DFT results

Within r2SCAN, the L21 Co2VSi(211) surface is found to have a surface formation energy of 2.58 J/m^2.
LaEuPd4P4 (P4/mmm) was studied in r2SCAN, where its unsigned quadrupole coupling constant (QCC) of Eu equals 61.2 MHz and its highest Eu NQR frequency equals 18.3 MHz.
Within HSE06, the (100) surface of K3CaHP2O8 (C2/m) (ending in O over K, from the bulk band edges) is found to have an E_vac − E_VBM of 7.95 eV.
Within r2SCAN, orthorhombic Y3Pt4Sn4 (Immm) is found to have a NN Pt–Sn separation of 2.62 angstrom and a NN Y–Pt separation of 3.06 angstrom.